[r2SCAN+rVV10] CaSnAs (P4/nmm): rigidity modulus = 28.7 GPa, elastic modulus = 72.1 GPa, negative ratio of transverse to axial strain = 0.25, ρ = 4.84 g/cm3, B = 48.7 GPa, universal anisotropy factor AU = 1.2
[DFT-r2SCAN] Ga2Pt3Y (P6/mmm): CIELAB lightness L* = 80, CIELAB red-green coordinate a* = -5, CIELAB b* (+ yellow, − blue) = 10, C* = 11